When Cu3Cs4F8 (I4/mmm) is calculated with GGA-PBE, the unit cell volume (30 atoms) is 728.7 Å³.
We ran r²SCAN on TcBaK3Sb3F24 (Pmm2) and found that its cell volume V is 532.2 Å³ and its number of atoms in the cell is 32.
We ran r2SCAN+D3(BJ) on alpha-beryllium chloride and found that its cell volume is 262.3 Å³ and its number of formula units Z is 4.
We ran r²SCAN on Rb2PdPt (P21/m) and found that its unit cell volume is 269.3 Å³, its number of formula units Z is 2 and its volume per atom is 33.66 Å³.
When Sn2AlIn (P4/mmm) is calculated with BEEF-vdW, the volume of the conventional unit cell is 104.5 Å³ and the number of formula units Z is 1.
We ran GGA-PBEsol on Ta3Ti3Si4 (Amm2) and found that its cell volume V is 302.4 Å³ and its number of atoms in the cell is 20.
When MnReAl10 (Imm2) is calculated with r²SCAN, the unit cell volume (24 atoms) is 345.8 Å³.
When Ni2Fe3 (P4/mmm) is calculated with GGA-PBEsol, the conventional cell volume (10 atoms) is 108.2 Å³.
We ran r2SCAN+rVV10 on Zr2LiTe3 (P6_3/mmc) and found that its unit cell volume (Z = 2) is 290.9 Å³ and its volume per atom is 24.24 Å³.
When α-calcium is calculated with GGA-PBEsol, the unit cell volume is 162.3 Å³ and the number of atoms in the cell is 4.
When RbBeSb (P63/mmc) is calculated with HSE, the volume of the unit cell (6 atoms) is 178.1 Å³.
We ran PET-OMAD-S (machine-learned potential) on SnCuLu (P6_3mc) and found that its unit-cell volume (6 atoms) is 120.3 Å³.